| Crystal | Space group | Case | Method | Electrons' conductivity mass on HSE06's bands [mₑ] |
|---|---|---|---|---|
| beta-gallium monoselenide | P63/mmc, hexagonal | carriers: electrons | a thermal average over PBEsol's bands (fitted to HSE06's) | 0.268 |